First-principles data

Crystal  Symmetry  Functional  Conduction-band deformation potential [eV]
ScSI  Pmmn  strained cells' levels (r2SCAN, without spin-orbit coupling)  1.3
BiIrTe  P213  strained cells' levels (r2SCAN, without spin-orbit coupling)  3.8
zinc-blende aluminum antimonide  -  strained cells' levels (r2SCAN, without spin-orbit coupling)  2.3
beta-sodium gallate  -  strained cells' levels (r2SCAN, without spin-orbit coupling)  2.2